monoclinic ZnMgO2 [C2/m]
functional: PBEsol
unit cell volume: 152.7 Å³
number of formula units Z: 4
volume per atom: 9.547 Å³

tetragonal K4SeTe [P4/mmm]
functional: r2SCAN
unit cell volume: 249.9 Å³
number of atoms in the cell: 6
volume per atom: 41.65 Å³

PbLa2ReO6 [P-1]
functional: r2SCAN
unit cell volume: 340.0 Å³
number of atoms in the cell: 20
volume per atom: 17.00 Å³

orthorhombic MoWS4 [Pmma]
functional: HSE06+D3
unit cell volume: 200.5 Å³
number of formula units Z: 2

trigonal K2CsI3 [P-3m1]
functional: optB88-vdW
unit cell volume (6 atoms): 284.2 Å³

trigonal WScLaO6 [P312]
functional: GAM
unit cell volume: 128.5 Å³
number of atoms in the cell: 9

InGeSe [R-3m]
functional: r2SCAN+rVV10
unit cell volume (hexagonal axes): 490.9 Å³
number of formula units Z: 6
volume per atom: 27.27 Å³

Cd2SeTe [P3m1]
functional: bond-order (force field)
unit cell volume: 122.7 Å³
number of atoms in the cell: 4

monoclinic SnZr2S6 [C2/m]
functional: rVV10
unit cell volume (Z = 2): 423.3 Å³
volume per atom: 23.51 Å³

Rb2In2Sb3 [P21/c]
functional: r2SCAN+rVV10
unit cell volume: 2050 Å³
number of formula units Z: 8

Fe8N [I4/mmm]
functional: r2SCAN
unit cell volume: 201.9 Å³
number of formula units Z: 2

hcp Ni [P63/mmc]
functional: PBE
unit cell volume: 21.85 Å³
number of atoms in the cell: 2

trigonal Be2MgAs2 [P-3m1]
functional: PET-OMAD-S (machine-learned potential)
unit cell volume (5 atoms): 78.62 Å³

tetragonal Al5PtNi4 [P4/mmm]
functional: PET-OMat-S (machine-learned potential)
unit cell volume: 125.6 Å³
number of atoms in the cell: 10
volume per atom: 12.56 Å³

orthorhombic Gd2Ba3P4S16 [Pbcn]
functional: vdW-DF-cx
unit cell volume (Z = 4): 2433 Å³
volume per atom: 24.33 Å³

monoclinic SnZrSe2Te2 [P2/m]
functional: r2SCAN+D3(BJ)
unit cell volume: 178.0 Å³
number of atoms in the cell: 6